Simulation summary

Hf₃ZrN₂ (Amm2, orthorhombic) was studied in DFT (PBE), where its conventional cell volume equals 188.0 Å³ and its number of formula units Z equals 2. Within LAK, Rb₂NbO₃F (I4mm, tetragonal) is found to have a unit cell volume of 234.5 Å³ and a number of formula units Z of 2. Within r2SCAN+rVV10, GeSi13C14 (P3) is found to have a unit cell volume of 291.5 Å³ and a number of atoms in the cell of 28. Within PET-OMat-S (machine-learned potential), SrCaIr₂Fe₂Ge₄ (C222, orthorhombic) is found to have a unit cell volume of 362.5 Å³, a number of formula units Z of 2 and a volume per atom of 18.12 Å³.